First-principles data

[SevenNet-0 (machine-learned potential)] TaSn2 intermetallic (space group Fddd, no. 70): cell volume = 1082 Å³, number of formula units Z = 16
[WC] Ti2Sn intermetallic (space group P6_3/mmc, no. 194): cell volume V (6 atoms) = 106.2 Å³, volume per atom = 17.71 Å³
[r2SCAN] Mn11Pt29 intermetallic (space group R-3m, no. 166): cell volume (hexagonal axes, Z = 6) = 3593 Å³
[r2SCAN+U] lithium nickel niobium oxide (LiNiNbO4) (space group C2/m, no. 12): cell volume V = 317.2 Å³, number of formula units Z = 4
[r2SCAN+rVV10] silver cadmium aluminum telluride (AgCdAlTe3) (space group Cm, no. 8): unit cell volume = 380.5 Å³, number of atoms in the cell = 12
[r2SCAN+U] iron ruthenium oxide (FeRu2O6) (space group P4_2/mnm, no. 136): unit-cell volume = 189.2 Å³, number of formula units Z = 2
[HSE06] EuOCl (space group R-3m): unit cell volume (hexagonal axes) = 399.7 Å³, number of atoms in the cell = 18, volume per atom = 22.21 Å³
[r2SCAN] Ti7Rh10Ga3 intermetallic (space group Cm, no. 8): unit cell volume (Z = 2) = 572.4 Å³